Calculated properties

CuLaN₃ in R-3m; MACE-MPA-0 (machine-learned potential); volume of the conventional unit cell (hexagonal axes, Z = 3): 187.6 Å³
SiTe₂ in I-42d; r2SCAN; volume of the conventional unit cell (48 atoms): 3308 Å³